ZnSe2 (P-421m) | r2SCAN+rVV10 | shear modulus G 19 GPa | E-modulus 46 GPa